Calculated properties

Within r2SCAN+rVV10, Sr2Sc2Bi2As in I4/mmm is found to have a formation enthalpy of -1.09 eV atom⁻¹.

Within HSE, Co6CuTi5 in Immm is found to have a formation enthalpy of -0.09 eV atom⁻¹.

Cu3Au2Zn2 in C2/m was studied in r²SCAN, where its formation enthalpy equals -0.06 eV atom⁻¹.

Cl2CoCu3H6O6 in C2/m was studied in r2SCAN+U, where its formation enthalpy equals -1.04 eV atom⁻¹.

Ce3InS6 in P2_12_12 was studied in r²SCAN, where its formation enthalpy equals -2.02 eV atom⁻¹.

Within LDA, MgPb3S2Se2 in R-3m (remark: doubtful: it includes the strain energy of another functional's geometry) is found to have a formation enthalpy of -0.71 eV atom⁻¹.

Bi2C4O6 in C2/m was studied in r2SCAN+rVV10, where its formation enthalpy equals -0.90 eV atom⁻¹.

Within r2SCAN+U+rVV10, delafossite AgFeO2 in R-3m is found to have a formation enthalpy of -1.16 eV atom⁻¹.